Task: estimate the PBEsol+DMFT result for cubic HfPtNi4 [No. 216] (+3.38% shear strain between [001] and [110]).
Answer: electronic heat capacity coefficient γ 20.142 mJ/(mol K²)

Task: estimate the DFT (r2SCAN) result for trigonal Sc2In4O9 [No. 165].
Answer: vibrational entropy (50 K) 15 J/(mol K), vibrational entropy (100 K) 64 J/(mol K), vibrational entropy (200 K) 184 J/(mol K), vibrational entropy (298 K) 291 J/(mol K), vibrational entropy (600 K) 520 J/(mol K) and vibrational entropy (1000 K) 704 J/(mol K)

Q: What does DFT (r2SCAN) give for Sr3RhAu2 [Pnma]?
A: The energy above hull is 18 meV/atom, the cohesive energy is 3.56 eV/atom, the states at Fermi level is 0.61 per eV per atom, the unenhanced Sommerfeld coefficient is 8.70 mJ/(mol K²), the density is 7.31 g/cm³ and the formation energy with spin-orbit coupling is -0.620 eV/atom.

Task: estimate the DFT (r2SCAN) result for Y10PdCd3 [P63/mmc].
Answer: energy above hull 0.0 meV/atom, cohesive energy 3.79 eV/atom, states at Fermi level 0.53 per eV per atom, unenhanced Sommerfeld coefficient 17.4 mJ/(mol K²) and density 5.49 g/cm³

Q: What does r2SCAN+rVV10 give for amorphous Al88Si12 oxynitride with 50% N (remark: a learned potential made the glass)?
A: The vibrational entropy at 300 K is 1.44 k_B per atom and the zero-point energy is 95.4 meV/atom.

Task: estimate the DFT (r2SCAN) result for amorphous Fe–Ni–P (46 at.% Fe, 30 at.% Ni and 24 at.% P) (remark: a learned potential made the glass).
Answer: vibrational entropy at 300 K 3.43 k_B per atom and zero-point energy 39.9 meV/atom

Q: What does PBEsol+DMFT give for hexagonal LuCo3B2 [No. 191]?
A: The electronic heat capacity coefficient γ is 8.532 mJ/(mol K²).
In the lab, LuCo3B2 (P6/mmm) shows a Sommerfeld coefficient of 12.42 mJ/(mol K²) (specific heat).

Q: What does DFT (r2SCAN) give for tetragonal Ag3Cu2F7 [No. 139]?
A: The energy above hull is 51 meV/atom, the cohesive energy is 3.34 eV/atom, the states at Fermi level is 0.15 per eV per atom, the unenhanced Sommerfeld coefficient is 4.3 mJ/(mol K²) and the density is 6.20 g/cm³.